ZnNi₈ (space group I4/mmm) (-1% uniaxial strain along [110]) was studied in PBEsol+DMFT, where its Sommerfeld coefficient equals 108.27 mJ/(mol K²).
Within r2SCAN, trinickel boride (Ni₃B) (space group Pnma) is found to have a phonon entropy at 50 K of 4.0 J/(mol K), a phonon entropy at 100 K of 21.2 J/(mol K), a phonon entropy at 200 K of 59.6 J/(mol K), a phonon entropy at 298 K of 90.4 J/(mol K), a phonon entropy at 600 K of 153.6 J/(mol K) and a phonon entropy at 1000 K of 202.8 J/(mol K). Experimentally, it has a standard entropy of 87.9 J/(mol K) (orthorhombic, 298 K).
Ag₃CeI₂Br₆ (space group C2/m) was studied in r2SCAN+rVV10, where its energy above the convex hull equals 56 meV atom⁻¹, its E_coh per atom equals 3.03 eV atom⁻¹, its electronic density of states at the Fermi level N(EF) equals 0.62 per eV per atom, its Sommerfeld parameter γ from the bare DOS at EF equals 17.6 mJ/(mol K²), its calculated density equals 5.43 g/cc and its ΔEf with SOC equals -0.890 eV atom⁻¹.
Cu₅Pt₃ (space group Cmmm) was studied in r2SCAN, where its energy above the convex hull equals 18 meV atom⁻¹, its E_coh per atom equals 4.72 eV atom⁻¹, its electronic density of states at the Fermi level N(EF) equals 0.45 per eV per atom, its Sommerfeld parameter γ from the bare DOS at EF equals 8.40 mJ/(mol K²), its calculated density equals 14.39 g/cc and its ΔEf with SOC equals -0.142 eV atom⁻¹.